Calculated properties

At the r²SCAN with independent particles and G0W0's gap, where absorption reaches 1 per μm level, LiNbO2 (lithium niobite) in P6_3/mmc (gap: G0W0, wavelength: 1550, thickness: 500) shows a threshold energy hν for an absorption coefficient of 1 per micron of 2.44 eV.